Simulation summary

With vdW-DF2, we obtain for RuAgRh2 (P3m1) a unit-cell volume (Z = 1) of 65.73 Å³ and a volume per atom of 16.43 Å³.
Calculations on Be4CuCd (F-43m) with PBE yield a unit-cell volume (24 atoms) of 252.6 Å³.
With r2SCAN, we obtain for Pd8 Sb1 Si2 (C2/m, no. 12) a unit-cell volume of 336.4 Å³ and a number of formula units Z of 2.
Calculations on iron palladium boride (Fe3PdB2) (Fmm2, no. 42) with HSE06 yield a unit-cell volume of 243.8 Å³ and a number of formula units Z of 4.
Calculations on cesium chloride (CsCl3) (R-3m, no. 166) with r2SCAN yield a unit-cell volume (hexagonal axes, Z = 3) of 387.9 Å³.
Calculations on ThOS (thorium oxysulfide) (P4/nmm, no. 129) with MS2 yield a unit-cell volume (6 atoms) of 105.2 Å³.
With rMS-RPBEl, we obtain for hafnium tantalum silicide (Hf2TaSi6) (C222, no. 21) a unit-cell volume of 277.6 Å³ and a number of atoms in the cell of 18.
Calculations on F11 Ga3 N2 O2 (C2/m, no. 12) with r²SCAN+rVV10 yield a unit-cell volume of 451.4 Å³, a number of formula units Z of 2 and a volume per atom of 12.54 Å³.
Calculations on technetium cobalt germanide (TcCoGe4) (I4/mcm, no. 140) with r2SCAN yield a unit-cell volume (24 atoms) of 356.2 Å³.
Calculations on the La-Pd-Zn compound LaPd2Zn2 (I4/mmm, no. 139) with PBEsol yield a unit-cell volume of 188.9 Å³, a number of formula units Z of 2 and a volume per atom of 18.89 Å³.
With r2SCAN, we obtain for Hf2 N2 O1 (Cc, no. 9) a unit-cell volume of 251.2 Å³ and a number of formula units Z of 4.
With vdW-DF2, we obtain for As1 S6 Sb3 (Pmc2_1, no. 26) a unit-cell volume (Z = 2) of 553.9 Å³ and a volume per atom of 27.69 Å³.
Calculations on yttrium bismuth oxide (Y3BiO6) (Pca2_1, no. 29) with r²SCAN+rVV10 yield a unit-cell volume (Z = 8) of 1230 Å³.
With GFN1-xTB (tight binding), we obtain for Al4Ga4P5As3 (Cm) a unit-cell volume of 707.2 Å³ and a number of formula units Z of 2.
With r2SCAN, we obtain for C2 Mn1 N2 Os1 (R-3m, no. 166) a unit-cell volume (hexagonal axes) of 203.2 Å³ and a number of atoms in the cell of 18.
With PBEsol, we obtain for the Mo-Pt-Ni compound Mo6PtNi (P4/mmm, no. 123) a unit-cell volume (Z = 1) of 116.5 Å³.
With PET-OMAD-S+D3(BJ) (machine-learned potential), we obtain for Ag1 Cu1 Mg1 S4 Si1 (I-4, no. 82) a unit-cell volume of 303.6 Å³ and a number of atoms in the cell of 16.
Calculations on Al4 As1 P2 Sb1 (Pmm2, no. 25) with PBEsol yield a unit-cell volume of 184.4 Å³ and a number of formula units Z of 1.
With HSE06, we obtain for thallium iron bromide (TlFeBr3) (Pnma, no. 62) a unit-cell volume (20 atoms) of 586.8 Å³.
Calculations on platinum aluminum niobium oxide (PtAlNbO6) (Pbcn, no. 60) with r²SCAN+rVV10 yield a unit-cell volume of 368.6 Å³, a number of formula units Z of 4 and a volume per atom of 10.24 Å³.
Calculations on indium gallium aluminum nitride (In3GaAl2N6) (P3m1, no. 156) with AM05 yield a unit-cell volume (Z = 1) of 156.9 Å³.
Calculations on cadmium zinc telluride (CdZn2Te3) (Imm2, no. 44) with r2SCAN yield a unit-cell volume (Z = 2) of 367.6 Å³.
Calculations on As1 Ga4 P2 Sb1 (Cm, no. 8) with MACE-MPA-0 (machine-learned potential) yield a unit-cell volume (16 atoms) of 378.2 Å³.
Calculations on the Ti-Ni compound Ti13Ni2 (P-1, no. 2) with r2SCAN yield a unit-cell volume of 242.6 Å³ and a number of formula units Z of 1.